* Ge1 S1 (space group #36), on the lattice of SnS: HSE06 calculated band gap 2.22 eV [observed: unstrained Ge1 S1 (Pnma): band gap 1.77 eV (298 K)]